Compound	Space group	Case	Functional	Result
InKCl3	R3	under biaxial strain of +0.5% in the (0001) plane	r²SCAN	energy relative to the unstrained cell 0.124 meV/atom; mean in-plane stress, positive in tension 0.118 GPa
Al4GaN2P3	I-4m2	under biaxial strain of -1.2% in the (001) plane	r²SCAN	energy relative to the unstrained cell 2.603 meV/atom; mean in-plane stress, positive in tension -2.207 GPa
wurtzite silicon carbide	-	ε_[1-100] = -0.8%, uniaxial	r²SCAN	energy relative to the unstrained cell 1.083 meV/atom; uniaxial stress, positive in tension -4.140 GPa
Al3PAs2	I-4m2	+2% biaxial strain in the (001) plane, other dimensions held	r²SCAN	energy relative to the unstrained cell 9.702 meV/atom; mean in-plane stress, positive in tension 3.394 GPa
InKS2	Pna2_1	under biaxial strain of +1% in the (100) plane	PET-OMAD-S+D3(BJ) (machine-learned potential)	energy relative to the unstrained cell 1.122 meV/atom; mean in-plane stress, positive in tension 0.699 GPa
ordered Hg0.6Zn0.4Te	I-4m2	+2.4% [001] uniaxial strain, lateral dimensions fixed	GGA-PBEsol	energy relative to the unstrained cell 3.269 meV/atom; uniaxial stress, positive in tension 1.360 GPa
zinc-blende indium nitride	-	ε_[110] = +2%, uniaxial	r²SCAN	energy relative to the unstrained cell 2.722 meV/atom; uniaxial stress, positive in tension 2.878 GPa
scandium niobate (ScNbO4)	Cmc2_1	under biaxial strain of +1.6% in the (001) plane	r²SCAN	energy relative to the unstrained cell 5.494 meV/atom; mean in-plane stress, positive in tension 4.270 GPa
ordered GaSe0.5S0.5	R3m	ε_[1-100] = -1%, uniaxial	rVV10	energy relative to the unstrained cell 0.645 meV/atom; uniaxial stress, positive in tension -0.864 GPa
PtPdTa6	Pm-3	ε_[111] = -1.6%, uniaxial	EAM (force field)	energy relative to the unstrained cell 1.279 meV/atom; uniaxial stress, positive in tension -1.370 GPa
cinnabar-type mercury selenide	P3_221	under biaxial strain of +3% in the (11-20) plane	DFT-LDA	energy relative to the unstrained cell 9.923 meV/atom; mean in-plane stress, positive in tension 2.094 GPa
CdMgSSe	P3m1	under biaxial strain of -1.5% in the (0001) plane, other dimensions fixed	PET-OMAD-S (machine-learned potential)	energy relative to the unstrained cell 4.327 meV/atom; mean in-plane stress, positive in tension -1.889 GPa
InAl3Ga4As6Sb2	Cm	ε_[100] = +2.4%, uniaxial	GGA-PBEsol	energy relative to the unstrained cell 4.060 meV/atom; uniaxial stress, positive in tension 2.219 GPa
BiYNa2Te3Se	Pm	under biaxial strain of +1% in the (010) plane	PET-MAD-S 1.6 (machine-learned potential)	energy relative to the unstrained cell 0.994 meV/atom; mean in-plane stress, positive in tension 0.532 GPa
Co6SiSb	P4/mmm	ε_[001] = -2.25%, uniaxial	GGA-PBEsol	energy relative to the unstrained cell 3.135 meV/atom
CdPb4STe4	R3m	applied [11-20]–[1-100] shear of +1.2%	r²SCAN	energy relative to the unstrained cell 0.197 meV/atom; shear stress 0.179 GPa
AlGaNP	P3m1	ε_[0001] = +1.5%, uniaxial	MACE-MPA-0+D3(BJ) (machine-learned potential)	energy relative to the unstrained cell 1.804 meV/atom; uniaxial stress, positive in tension 2.529 GPa
K2NiF4-type calcium orthogermanate	I4/mmm	ε_[110] = +0.5%, uniaxial	rigid-ion Morse (force field)	energy relative to the unstrained cell 0.219 meV/atom; uniaxial stress, positive in tension 1.188 GPa
ordered Ge0.75Si0.25	P2_1/m	under biaxial strain of -2% in the (001) plane	GGA-PBEsol	energy relative to the unstrained cell 9.937 meV/atom; mean in-plane stress, positive in tension -3.721 GPa
HfO2	P42/nmc	+3% biaxial strain in the (110) plane, other dimensions held	r²SCAN	energy relative to the unstrained cell 26.11 meV/atom; mean in-plane stress, positive in tension 12.19 GPa
MgGeN2	I-42d	-3.6% biaxial strain in the (110) plane	r²SCAN	energy relative to the unstrained cell 29.41 meV/atom; mean in-plane stress, positive in tension -10.83 GPa
delafossite AgAlO2	R-3m	+0.8% biaxial strain in the (0001) plane	GGA-PBEsol	energy relative to the unstrained cell 1.368 meV/atom; mean in-plane stress, positive in tension 2.826 GPa
rock-salt magnesium selenide	-	under biaxial strain of +4.5% in the (110) plane, other dimensions fixed	PET-OMAD-S+D3(BJ) (machine-learned potential)	energy relative to the unstrained cell 37.07 meV/atom; mean in-plane stress, positive in tension 6.106 GPa
SiO2	P6222	+0.8% uniaxial strain along [0001]	GGA-PBEsol	energy relative to the unstrained cell 0.275 meV/atom; uniaxial stress, positive in tension 0.808 GPa
Ga6PAs5	Cm	under biaxial strain of -1% in the (010) plane	r²SCAN	energy relative to the unstrained cell 2.521 meV/atom; mean in-plane stress, positive in tension -1.704 GPa
GaAg3	Pm-3m	under biaxial strain of +0.8% in the (111) plane	PET-OMat-S (machine-learned potential)	energy relative to the unstrained cell 0.927 meV/atom; mean in-plane stress, positive in tension 1.023 GPa
In2BP3	I-4m2	-1.5% biaxial strain in the (001) plane, other dimensions held	GGA-PBEsol	energy relative to the unstrained cell 5.570 meV/atom; mean in-plane stress, positive in tension -2.912 GPa
Cd2HgZnS4	R3m	+3% uniaxial strain along [1-100]	Stillinger-Weber (force field)	energy relative to the unstrained cell 6.343 meV/atom; uniaxial stress, positive in tension 2.861 GPa
Al3NPAs	P3m1	+0.5% biaxial strain in the (11-20) plane	PET-OMAD-S (machine-learned potential)	energy relative to the unstrained cell 0.444 meV/atom; mean in-plane stress, positive in tension 0.793 GPa
barium zincate (BaZnO2)	Cmcm	under biaxial strain of +2% in the (010) plane, other dimensions fixed	GGA-PBEsol	energy relative to the unstrained cell 8.116 meV/atom; mean in-plane stress, positive in tension 4.111 GPa
scheelite-type BaWO4	I41/a	+2.25% shear strain between [001] and [110]	PET-MAD-S 1.6 (machine-learned potential)	energy relative to the unstrained cell 0.712 meV/atom; shear stress 0.599 GPa
ScHfTaO6	P-31c	-0.75% biaxial strain in the (0001) plane	r²SCAN	energy relative to the unstrained cell 1.878 meV/atom; mean in-plane stress, positive in tension -3.106 GPa